Computed values

Calculations on CsRbCr2Cl6 in Cc with r2SCAN+rVV10 yield a density of 3.36 g/cm³, an energy above competing phases of 11 meV/atom and a cohesive energy of 3.56 eV/atom. With r2SCAN+rVV10, we obtain for Sn3O2(OH)2 in P-421c a density of 5.10 g/cm³, an energy above competing phases of 35 meV/atom and a cohesive energy of 4.24 eV/atom. In experiments on Sn3O2(OH)2 (hydroromarchite), the density is 4.8 g/cm³ (from X-ray cell).